{"formula": "RuCoNi2", "sg": "Imm2", "case": "uniaxial strain ε = +0.75% along [001]", "xc": "PBEsol+DMFT", "Sommerfeld coefficient γ [mJ/(mol K²)]": 32.260}
{"formula": "Ti2CrCoPt2Al2", "sg": "P-4m2", "xc": "PBEsol+DMFT", "Sommerfeld coefficient γ [mJ/(mol K²)]": 24.208}
{"formula": "NbRe2S3Se3", "sg": "P3m1", "xc": "PBEsol+DMFT", "Sommerfeld coefficient γ [mJ/(mol K²)]": 20.412}
{"formula": "MoVPt2S8", "sg": "P2", "xc": "PBEsol+DMFT", "Sommerfeld coefficient γ [mJ/(mol K²)]": 22.37}
{"formula": "Ti4Fe2IrRh", "sg": "P4/mmm", "xc": "PBEsol+DMFT", "Sommerfeld coefficient γ [mJ/(mol K²)]": 36.376}
{"formula": "Tl-2212 (Ba2CaCu2Tl2O8)", "case": "at 8 GPa", "xc": "PBEsol+DMFT", "Sommerfeld coefficient γ [mJ/(mol K²)]": 4.39}
{"formula": "FeAsSb", "sg": "P2/m", "xc": "PBEsol+DMFT", "Sommerfeld coefficient γ [mJ/(mol K²)]": 7.461}
{"formula": "Cr10MnCu", "sg": "C2/m", "xc": "PBEsol+DMFT", "Sommerfeld coefficient γ [mJ/(mol K²)]": 59.74}
{"formula": "FeRu4CoAl6", "sg": "Amm2", "xc": "PBEsol+DMFT", "remark": "not the ground state", "Sommerfeld coefficient γ [mJ/(mol K²)]": 63.04}
{"formula": "Ti3In", "sg": "I4/mmm", "xc": "PBEsol+DMFT", "Sommerfeld coefficient γ [mJ/(mol K²)]": 10.116}
{"formula": "Ta2W2Ru", "sg": "I4/mmm", "xc": "PBEsol+DMFT", "Sommerfeld coefficient γ [mJ/(mol K²)]": 9.125}
{"formula": "Fe4PtNi", "sg": "P2/m", "xc": "PBEsol+DMFT", "Sommerfeld coefficient γ [mJ/(mol K²)]": 99.00}
{"formula": "MoWO5", "sg": "Amm2", "xc": "PBEsol+DMFT", "Sommerfeld coefficient γ [mJ/(mol K²)]": 8.911}
{"formula": "La3RhIn4", "sg": "Im-3m", "xc": "PBEsol+DMFT", "Sommerfeld coefficient γ [mJ/(mol K²)]": 31.072}
{"formula": "Pd4Cu", "sg": "I4/m", "xc": "PBEsol+DMFT", "Sommerfeld coefficient γ [mJ/(mol K²)]": 25.040}
{"formula": "CoV", "case": "(110) surface slab, approximately 10 Å thick, with Ru on the outermost Co sites", "xc": "PBEsol+DMFT", "Sommerfeld coefficient γ [mJ/(mol K²)]": 19.846}